orthorhombic ZnBrCl (space group I2<sub>1</sub>2<sub>1</sub>2<sub>1</sub>, no. 24) by r2SCAN → conventional cell volume 340.0 Å³, number of atoms in the cell 12
Ti<sub>2</sub>CGe MAX phase by LDA → conventional cell volume (Z = 2) 101.4 Å³
wurtzite-derived beryllium silicon nitride by r2SCAN+D4 → conventional cell volume 132.2 Å³, number of atoms in the cell 16
rock salt indium(III) nitride by PET-OMAD-S (machine-learned potential) → conventional cell volume (Z = 4) 100.6 Å³
monoclinic Mg<sub>2</sub>Ge<sub>2</sub>As<sub>3</sub>P (space group C2, no. 5) by r2SCANh → conventional cell volume 380.6 Å³, number of formula units Z 2, volume per atom 23.79 Å³
MoGeAs (space group P3212) by r2SCAN+rVV10 → conventional cell volume (9 atoms) 140.3 Å³
Na4SeS (space group P4/mmm) by N12 → conventional cell volume 144.9 Å³, number of formula units Z 1, volume per atom 24.15 Å³
cubic Hg<sub>2</sub>As<sub>2</sub>O<sub>3</sub> (space group I2<sub>1</sub>3, no. 199) by r2SCAN+rVV10 → conventional cell volume (Z = 4) 594.4 Å³, volume per atom 21.23 Å³
wolframite InTaO4 (space group P2/c) by r2SCAN, at 300 K with vibrations → conventional cell volume (Z = 2) 146.2 Å³, volume per atom 12.18 Å³
rhombohedral strontium nitride hydride (space group R-3m, no. 166) by PET-MAD-S 1.6+D3(BJ) (machine-learned potential) → conventional cell volume (hexagonal axes, Z = 3) 232.8 Å³
WMn4Al (space group F-43m) by vdW-DF-cx → conventional cell volume (Z = 4) 284.7 Å³
Ba2CdAlSi2 (space group P-6m2) by r2SCAN → conventional cell volume 174.4 Å³, number of atoms in the cell 6